First-principles data

Compound; Symmetry; Theory; Result
LiAc₂RhO₆; No. 12; r2SCAN; "Rh spin moment magnitude (with SOC) 0.89 μ_B; net spin moment with SOC 1.98 μB per formula unit"
LiNi2AtO6; R3; r2SCAN+U; Ni spin moment magnitude (with SOC) 1.67 μ_B